Computed values

| compound | symmetry | method | result |
|---|---|---|---|
| ilmenite NaSbO3 | - | r2SCAN | elastic constant (C11) 223 GPa; elastic constant (C12) 100 GPa; elastic constant (C13) 29.4 GPa; elastic constant (C33) 96.9 GPa; elastic constant (C44) 24.6 GPa; elastic constant (C14) 6.4 GPa |
| Y6SiTe3Se2 | #12 | r2SCAN+rVV10 | elastic constant (C11) 125 GPa; elastic constant (C12) 36.4 GPa; elastic constant (C13) 51.8 GPa; elastic constant (C22) 125 GPa; elastic constant (C23) 51.7 GPa; elastic constant (C33) 115 GPa |